Computed values

Calculations on Pd7AgGa2 (I4/mmm) with r²SCAN yield an energy above hull (E_hull) of 82 meV atom⁻¹, a cohesive energy E_c of 4.06 eV/atom, a density of states at the Fermi level of 0.39 per eV per atom, a γ_band of 9.2 mJ/(mol K²) and a density of 10.3 g/cm^3.
Calculations on Mg3ZrPd4 (P4/mmm) with r²SCAN yield an energy above hull (E_hull) of 15 meV atom⁻¹, a cohesive energy E_c of 4.10 eV/atom, a density of states at the Fermi level of 0.54 per eV per atom, a γ_band of 10.24 mJ/(mol K²) and a density of 7.47 g/cm^3.
Calculations on TcCl3 (technetium(III) chloride) (R-3m) with r2SCAN+rVV10 yield an isochoric heat capacity C_V at T = 50 K of 22.4 J/(mol K), an isochoric heat capacity C_V at T = 100 K of 52.4 J/(mol K), an isochoric heat capacity C_V at T = 200 K of 80.8 J/(mol K), an isochoric heat capacity C_V at T = 298 K of 90.4 J/(mol K), an isochoric heat capacity C_V at T = 600 K of 97.2 J/(mol K) and an isochoric heat capacity C_V at T = 1000 K of 98.8 J/(mol K).
Calculations on BaYMg17 (R3m) with r²SCAN yield an energy above hull (E_hull) of 15 meV atom⁻¹, a cohesive energy E_c of 1.90 eV/atom, a density of states at the Fermi level of 0.48 per eV per atom, a γ_band of 21.3 mJ/(mol K²) and a density of 2.22 g/cm^3.
Calculations on V4Pd5Pt4 (I4/m) with r²SCAN yield an energy above hull (E_hull) of 64 meV atom⁻¹, a cohesive energy E_c of 5.16 eV/atom, a density of states at the Fermi level of 0.77 per eV per atom, a γ_band of 23.8 mJ/(mol K²), a density of 13.26 g/cm^3 and an E_form (SOC) of -0.393 eV/atom.
With r²SCAN, we obtain for Sc2CuIn (Fm-3m) an energy above hull (E_hull) of 72 meV atom⁻¹, a cohesive energy E_c of 3.96 eV/atom, a density of states at the Fermi level of 0.59 per eV per atom, a γ_band of 5.60 mJ/(mol K²) and a density of 5.59 g/cm^3.
With PBEsol+DMFT, we obtain for Ni4CuSe8 (F-43m) an electronic specific-heat coefficient γ of 22.06 mJ/(mol K²).
Calculations on BaRuO4 (P21/c) with r²SCAN yield an isochoric heat capacity C_V at T = 50 K of 40.2 J/(mol K), an isochoric heat capacity C_V at T = 100 K of 75.0 J/(mol K), an isochoric heat capacity C_V at T = 200 K of 105.0 J/(mol K), an isochoric heat capacity C_V at T = 298 K of 120.0 J/(mol K), an isochoric heat capacity C_V at T = 600 K of 139.2 J/(mol K) and an isochoric heat capacity C_V at T = 1000 K of 145.2 J/(mol K).
With r²SCAN, we obtain for Mg3Ir2CuIn3 (P-62m) an energy above hull (E_hull) of 76 meV atom⁻¹, a cohesive energy E_c of 3.64 eV/atom, a density of states at the Fermi level of 0.37 per eV per atom, a γ_band of 7.92 mJ/(mol K²), a density of 9.04 g/cm^3 and an E_form (SOC) of -0.241 eV/atom.
Calculations on Ni3Pt4Cu (P4/mmm) (at 5 GPa) with PBEsol+DMFT yield an electronic specific-heat coefficient γ of 49.608 mJ/(mol K²).
With PBEsol+DMFT, we obtain for the Fe2Mo(10-10) surface (P63/mmc) (4.0-Å-thick slab) an electronic specific-heat coefficient γ of 46.23 mJ/(mol K²).
With r²SCAN, we obtain for GdCuOSe (P4/nmm) an isochoric heat capacity C_V at T = 50 K of 34.4 J/(mol K), an isochoric heat capacity C_V at T = 100 K of 60.8 J/(mol K), an isochoric heat capacity C_V at T = 200 K of 82.0 J/(mol K), an isochoric heat capacity C_V at T = 298 K of 90.0 J/(mol K), an isochoric heat capacity C_V at T = 600 K of 97.2 J/(mol K) and an isochoric heat capacity C_V at T = 1000 K of 98.8 J/(mol K).
Calculations on Zr2Zn3Al (P63/mmc) with r²SCAN yield an energy above hull (E_hull) of 2 meV atom⁻¹, a cohesive energy E_c of 3.67 eV/atom, a density of states at the Fermi level of 0.34 per eV per atom, a γ_band of 4.80 mJ/(mol K²) and a density of 6.69 g/cm^3.
With r2SCAN+rVV10, we obtain for TaMo3Se2S6 (Pmm2) an energy above hull (E_hull) of 3 meV atom⁻¹, a cohesive energy E_c of 5.17 eV/atom, a density of states at the Fermi level of 0.21 per eV per atom, a γ_band of 6.1 mJ/(mol K²), a density of 5.97 g/cm^3 and an E_form (SOC) of -0.982 eV/atom.
Calculations on Sr2Zn3In5 (Ibam) with r²SCAN yield an energy above hull (E_hull) of 23 meV atom⁻¹, a cohesive energy E_c of 2.40 eV/atom, a density of states at the Fermi level of 0.32 per eV per atom, a γ_band of 7.4 mJ/(mol K²) and a density of 6.32 g/cm^3.
Calculations on Sc2CuZn3 (Pmm2) with r²SCAN yield an energy above hull (E_hull) of 14 meV atom⁻¹, a cohesive energy E_c of 3.09 eV/atom, a density of states at the Fermi level of 0.50 per eV per atom, a γ_band of 7.14 mJ/(mol K²) and a density of 5.81 g/cm^3.